Simulation summary

1. CaMnTeO6 [P312], (11-21) surface, ending in half a plane of O over half a plane of CaO2, half a plane of O and MnTe, from the bulk band edges: HSE06 hybrid DFT CBM depth below vacuum 4.49 eV